First-principles data

Compound, Space group, Functional, Intralayer hole effective mass [m_0], "m*_DOS,h [m_0]", Effective DOS N_v (T = 300 K) [cm^-3], VB1–VB2 splitting in the spin channel of the VBM [eV], Energy separation between the spin-up and spin-down valence-band maxima [eV]
LiTi2Cl6, C2/m, r2SCAN+U+rVV10, 4.4, 10, 8e+20, 0.31, 2.63
TlPbTiBr6, P1, r2SCAN+U+rVV10, 5.6, 5.0, 2.8e+20, 0.77, 0.79